Task: estimate the DFT (r2SCAN) result for LuRu₂B₂ (space group I4/mmm, #139).
Answer: total moment μ_tot 0.00 μB per formula unit

Q: What does DFT (PBE) give for Mg₃Cu₅O₈ (space group Pm, #6) (remark: another spin order may be lower)?
A: The total moment μ_tot is 2.29 μB per formula unit.